DFT results

When wurtzite ZnO (P63mc) is calculated with r2SCAN, the heat capacity per unit mass at 300 K is 0.494 kJ/(kg K). We ran r2SCAN on YBiIrO₆ (P3̄1c) and found that its average net Bader charge per Y atom is 2.26 e, its average net Bader charge per Bi atom is 2.08 e, its average net Bader charge per Ir atom is 2.23 e and its average net Bader charge per O atom is -1.10 e. When Zn2PBr (I-42d) (-1.5% uniaxial strain along [001]) is calculated with PBEsol, the lowest zone-centre optic mode frequency (negative when imaginary) is 46.34 cm⁻¹, the average high-frequency dielectric constant is 6.722, the direction-averaged n(0) is 2.593 and the double refraction (ne − no) is 0.026. We ran r2SCAN on a (112̄0)-oriented MgTiN₂ surface (R3̄m) (d_slab = 10.5 Å) and found that its surface energy γ is 2.62 J/m². We ran PBEsol on LaY₂Ga (P4/mmm) (remark: without LO-TO splitting) and found that its highest phonon wavenumber at q = 0 (without LO–TO splitting) is 153 cm⁻¹. When LiLaRu₂O₆ (P4/mmm) is calculated with SevenNet-l3i5 (machine-learned potential), the G_VRH is 30.41 GPa, the aggregate Young's modulus Y (VRH) is 86.04 GPa, the c11 is 255.7 GPa, the c12 is 100.2 GPa, the c13 is 142.4 GPa and the c33 is 231.6 GPa. When Fe₂(SeO₃)₃ (P6₃/m) is calculated with r²SCAN+U, the energy above the convex hull is 0.0 meV per atom and the D_calc is 4.06 g/cc. When MgCdBr₄ (C2/m) is calculated with r²SCAN+rVV10, the hole mass along the b-axis is 0.86 m_e, the hole band mass in a direction inclined at 15° to [001] is 2.1 m_e and the hole effective mass mh* at 15° from the (100) normal is 4.1 m_e. When Ru₇B₃ (P6₃mc) is calculated with r2SCAN, the Ru 4d projected DOS at the Fermi level (states/eV per Ru atom) is 1.09 and the B 2p projected DOS at the Fermi level (states/eV per B atom) is 0.096. When NbP₂ (C2/m) (+3% biaxial strain in (001), no Poisson relaxation) is calculated with HSE06, the theoretical energy gap is 0.00 eV. When CdIn₂SiO₆ (R3) is calculated with PBEsol, the G_VRH is 61.37 GPa, the aggregate Young's modulus Y (VRH) is 164.0 GPa, the c11 is 306.2 GPa, the c12 is 163.6 GPa and the c13 is 97.25 GPa. When MgCd₄S₅ (R3m) (absolute temperature 300 K) is calculated with r²SCAN+rVV10, the ω at 50% κph accumulation is 38 cm⁻¹ and the ω at 90% κph accumulation is 120 cm⁻¹. When SbAt3Cl8 (P-1) is calculated with r²SCAN+rVV10, the average volume of antimony atoms by Bader partitioning is 12.5 Å^3, the average volume of astatine atoms by Bader partitioning is 40.3 Å^3 and the average volume of chlorine atoms by Bader partitioning is 30.6 Å^3. We ran r2SCAN on Ba₂SrIn₃ (Cmmm) and found that its interband imaginary permittivity ε″ at 0.5 eV is 40, its interband imaginary permittivity ε″ at 0.75 eV is 30, its interband imaginary permittivity ε″ at 1 eV is 21, its interband imaginary permittivity ε″ at 1.25 eV is 19, its interband imaginary permittivity ε″ at 1.5 eV is 19 and its interband imaginary permittivity ε″ at 2 eV is 16. When Mg_Er in Er₃CuSnS₇ (P6₃) is calculated with r²SCAN with HSE06 band edges (remark: further charges may be stable), the emission linewidth at 300 K for electron capture by the 0 charge state is 0.34 eV. We ran r2SCAN on CaPdTe (P63/mmc) and found that its principal EFG component Vzz at the Ca site is 0.24 ×10²¹ V/m², its EFG asymmetry (Ca) is 0.00, its abs(CQ) for Ca is 0.234 MHz, its highest ν_NQR(Ca) is 0.050 MHz, its principal EFG component Vzz at the Pd site is 12.2 ×10²¹ V/m² and its EFG asymmetry (Pd) is 0.00.